With DFT-r2SCAN, we obtain for Nb2W3Mo2 (R-3m) an a-axis plasma energy of 6.8 eV and a c-axis plasma frequency of 6.3 eV.
Calculations on Mg2AgAu4Zn (P4/mmm) with DFT-r2SCAN yield an a-axis plasma energy of 8.3 eV and a c-axis plasma frequency of 7.6 eV.